Computed values

TaW3S5Te3 (Pm) by r²SCAN+D3(BJ) -> conventional cell volume 252.2 Å³, number of atoms in the cell 12
cubic boron arsenide by DFT (PBEsol) -> conventional cell volume 108.8 Å³, number of atoms in the cell 8, volume per atom 13.60 Å³
Ba3Ni2Ge4O14 (C2) by PBE+U -> conventional cell volume 683.6 Å³, number of atoms in the cell 46
rock-salt titanium carbide (Fm-3m) by DFT-LDA -> conventional cell volume (8 atoms) 77.14 Å³
IrPtCu2Al8 (P422) by DFT (PBE) -> conventional cell volume (Z = 1) 186.8 Å³, volume per atom 15.57 Å³
In7Te10 (R32) by PET-MAD-S 1.6 (machine-learned potential) -> conventional cell volume (hexagonal axes) 3820 Å³, number of atoms in the cell 102
FeCo8 (I4/mmm) by r2SCAN meta-GGA -> conventional cell volume 197.3 Å³, number of formula units Z 2
lutetium oxychloride (LuOCl) (P4/nmm) by optB86b-vdW -> conventional cell volume (Z = 2) 95.58 Å³
Y3ScCu4 (Im-3m) by SevenNet-0 (machine-learned potential) -> conventional cell volume (Z = 2) 321.2 Å³, volume per atom 20.07 Å³
Rb2Te5 (C2/m) by r2SCAN meta-GGA -> conventional cell volume (14 atoms) 567.0 Å³
KAg2YF6 (R3) by r2SCAN meta-GGA -> conventional cell volume (hexagonal axes) 519.6 Å³, number of formula units Z 3
ordered Mg0.5Zn0.5In0.5Al1.5O4 (Cm) by MACE-MPA-0 (machine-learned potential) -> conventional cell volume (28 atoms) 301.4 Å³
RuCu2Al (Fm-3m) by DFT (PBEsol) -> conventional cell volume 200.7 Å³, number of formula units Z 4, volume per atom 12.55 Å³
Cs3NdO3 (C2/m) by r²SCAN+rVV10 -> conventional cell volume (28 atoms) 766.6 Å³
Fe8CuNi3 (P-3m1) by MACE-MPA-0 (machine-learned potential) -> conventional cell volume (Z = 1) 141.3 Å³
Nb4Ni3PtSi8 (I-42m) by DFT (PBEsol) -> conventional cell volume (Z = 2) 445.9 Å³
AlB5N4P2 (P3m1) by r²SCAN+rVV10 -> conventional cell volume (12 atoms) 145.4 Å³, volume per atom 12.12 Å³
In6AlSb7 (R3m) by SevenNet-0 (machine-learned potential) -> conventional cell volume (hexagonal axes, Z = 3) 1493 Å³, volume per atom 35.55 Å³
RbCu3OSe (P3m1) by MACE-MPA-0 (machine-learned potential) -> conventional cell volume 143.0 Å³, number of atoms in the cell 6
cubic perovskite calcium stannate (Pm-3m) by DFT (PBE) -> conventional cell volume (Z = 1) 67.24 Å³, volume per atom 13.45 Å³
InCoF4 (P2_1/c) by PBE+U -> conventional cell volume (24 atoms) 343.0 Å³
Zr10Ga6N (P-31m) by r2SCAN meta-GGA -> conventional cell volume 323.0 Å³, number of formula units Z 1
ZnIn2SnN4 (I-4) by DFT-LDA -> conventional cell volume 225.3 Å³, number of formula units Z 2
Cr2CBr2 (P-3m1) by r²SCAN+rVV10 -> conventional cell volume 81.55 Å³, number of atoms in the cell 5
tungsten phosphide (WP) (I4_1md) by r2SCAN meta-GGA -> conventional cell volume 115.8 Å³, number of formula units Z 4
W3Se2S3Te (Cm) by rev-vdW-DF2 -> conventional cell volume (18 atoms) 363.3 Å³
indium monosulfide (InS) (Pnnm) by DFT (PBEsol) -> conventional cell volume (8 atoms) 184.6 Å³
chalcopyrite BeSiAs2 by r²SCAN+rVV10 -> conventional cell volume 301.0 Å³, number of formula units Z 4
Mg3Zr2TiN6 (C2/m) by r2SCAN meta-GGA -> conventional cell volume (24 atoms) 262.1 Å³, volume per atom 10.92 Å³
SbNO (I2_12_12_1) by DFT-LDA (remark: doubtful: it relaxed to a cell whose proportions differ from the given one's by over 8%) -> conventional cell volume 228.3 Å³, number of formula units Z 4
SrY4Si3O13 (P-3) by r2SCAN meta-GGA -> conventional cell volume (Z = 2) 524.6 Å³
Pd4GeSi (P-6m2) by DFT (PBE) -> conventional cell volume 89.21 Å³, number of formula units Z 1